DFT results

Task: estimate the HSE06+D3 result for InSb2S4Cl (C2/m).
Answer: magnetic moment per formula unit 0.00 μB

Q: What does optB86b-vdW give for tetragonal Ta<sub>3</sub>Se<sub>2</sub> (I4/mmm, no. 139)?
A: The total magnetic moment is 0.00 μB/formula unit.